1. Co<sub>4</sub>Rh<sub>5</sub>Zn (P4/mmm, No. 123), uniaxial strain ε = +2% along [100]: DFT-r2SCAN density of states within about 0.2 eV of the Fermi level 0.769 states/eV per atom, spin polarisation near the Fermi level -43.40 %, largest spin moment on one atom 2.157 μB
2. Al<sub>2</sub>Cu<sub>3</sub>Sr (Cmcm, No. 63): DFT-r2SCAN field gradient Vzz (Sr) -3.53 ×10²¹ V/m², field gradient's asymmetry (Sr) 0.72, quadrupole coupling size (Sr) 26.0 MHz, highest NQR line (Sr) 4.15 MHz, field gradient Vzz (Al) -0.84 ×10²¹ V/m², field gradient's asymmetry (Al) 0.90